Computed values

formula & symmetry & functional & result \\
\hline
Cd4As2I3 & Pa-3 & PBE0 & cell volume 2285 Å³; number of formula units Z 8 \\
NaLiZnS$_2$ & P3m1 & HSE06 & cell volume (5 atoms) 92.07 Å³ \\
Ca3Mo2O7 & Cmc21 & r2SCAN & cell volume 603.8 Å³; number of formula units Z 4 \\
Hf$_3$SiO$_8$ & C2 & HSE06 & volume of the conventional unit cell (24 atoms) 253.4 Å³ \\
Pb$_2$CGe & R3m & PET-OMAD-S (machine-learned potential) & cell volume (hexagonal axes, 12 atoms) 295.1 Å³ \\
PdFeCoNi & Pmm2 & MACE-MPA-0 (machine-learned potential) & unit cell volume (4 atoms) 50.03 Å³ \\
Ta$_2$NbCN$_2$ & Amm2 & PBEsol & conventional cell volume (12 atoms) 137.4 Å³; volume per atom 11.45 Å³ \\
NbMoCN & P$\bar{6}$m2 & PET-OMat-S (machine-learned potential) & volume of the conventional unit cell 87.28 Å³; number of atoms in the cell 8 \\
MoGa6Al7Sb6As7O & P1 & r²SCAN+rVV10 & unit cell volume (Z = 1) 688.5 Å³ \\
HfTi$_2$N$_3$ & Immm & PBE & cell volume (Z = 2) 124.6 Å³; volume per atom 10.39 Å³ \\
Sr$_2$RhSbO$_6$ & R$\bar{3}$ & r2SCAN & cell volume (hexagonal axes, Z = 3) 377.4 Å³ \\
BaAgRhF$_6$ & P312 & r2SCAN & cell volume (Z = 1) 157.5 Å³ \\
GaIn$_2$B$_2$As$_5$ & Cm & N12 & unit cell volume 405.8 Å³; number of formula units Z 2 \\
LiYTeSe & R3m & PBEsol & conventional cell volume (hexagonal axes, Z = 3) 297.4 Å³ \\
Zn$_2$MoO$_4$(TeO$_3$) & P2$_1$ & BLYP & unit cell volume 348.0 Å³; number of atoms in the cell 22 \\
In$_2$AlAsSb$_2$ & P3m1 & r2SCAN & unit cell volume (12 atoms) 371.4 Å³; volume per atom 30.95 Å³ \\